compound  space group  functional  remark  result
monoclinic BaInBrCl₂  P2₁/m  r²SCAN+rVV10 shifted to the HSE06 gap  -  index of refraction for b-polarized light (589 nm) 2.01; principal refractive index at 589 nm (axis inclined 24° to c) 2.01; real part of the refractive index at 589 nm with the electric field 28° off the a axis 2.05
tetragonal CaAg₆Sn₂  P4/mmm  rev-vdW-DF2  doubtful: it includes the strain energy of another functional's geometry  formation energy from the elements -0.13 eV per atom